NaAsI4 (C2/c, No. 15) was studied in r2SCAN+rVV10, where its nearest-neighbour As–I distance equals 2.66 Å and its nearest-neighbour Na–I distance equals 3.11 Å.
Substitutional La on the Ca site in ordered Sr0.5Ca0.5CO3 (Pmc2_1, No. 26) was studied in DD-RSH-CAM (remark: further charges may be stable), where its transition level (+1/-1) above E_v equals 7.23 eV and its transition level (+1/-1) below E_c equals 2.22 eV.
Within LAK, ordered Sr0.5Ca0.5AuGa (P-3m1, No. 164) (ε = +1.5% along [1-100], all other strain components zero) is found to have an average DOS within approximately ±0.2 eV of the Fermi level of 0.475 states/eV per atom.
CoIn2 (I4/mcm) was studied in PBEsol, where its lowest optical phonon frequency at Γ (imaginary shown as negative) equals 42.91 cm-1, its basal-plane ρ_e-ph at room temperature equals 9.152 micro-ohm cm, its phonon-induced electrical resistivity in the c direction at room temperature equals 19.09 micro-ohm cm, its e-ph coupling constant equals 0.331 and its electron MFP at room temperature equals 10.72 nm.
tetragonal Hf5Te4(100)/cubic C(111), coincidence cell 4 was studied in r2SCAN+rVV10, where its minimum atom–atom distance between film and substrate equals 2.09 Å.
Within r2SCAN, Ti3Nb2B6 (Cmmm, No. 65) is found to have an EFG V_zz (Nb) of -4.35 ×10²¹ V/m², a Nb quadrupolar asymmetry parameter η_Q of 0.68, an absolute value of eQV_zz/h at the niobium nucleus of 33.6 MHz and a highest-frequency Nb NQR line of 5.39 MHz.
Within HSE06, ordered CuSn0.5Si0.5Te2 (Fmm2, No. 42) is found to have a computed direct gap E_g^dir of 0.81 eV, a computed band gap with SOC of 0.15 eV and a computed smallest direct gap including spin–orbit coupling (SOC) of 0.73 eV.
Ag7AuF12 (Immm) was studied in r2SCAN, where its V/N equals 15.4 A^3/atom.
Within r2SCAN, Rb2TiSi6O15 (Cc) is found to have an electron effective mass along a direction 6° from [101] of 32 m_0.
Within r2SCAN+rVV10, (C12H14N2)Cl2 (P-1, No. 2) is found to have an E_above_hull of 174 meV atom⁻¹, a cohesive energy (E_coh) of 4.75 eV/atom and a mass per unit volume of 1.46 g/cm^3.
Ba2PdPuO6 (R-3, No. 148) was studied in r2SCAN+U, where its E_above_hull equals 9 meV atom⁻¹ and its mass per unit volume equals 8.10 g/cm^3.
The (112) surface of CrVO4-type InPO4 (Cmcm) was studied in r2SCAN, where its surface ionization energy equals 8.18 eV.